{"compound": "HfWO5", "space_group": "I4mm, no. 107", "method": "r²SCAN", "cell volume (Z = 2) [Å³]": 268.4}
{"compound": "InAlAsSb", "space_group": "Pmm2", "method": "GGA-PBE", "cell volume [Å³]": 118.6, "number of formula units Z": 1, "volume per atom [Å³]": 29.65}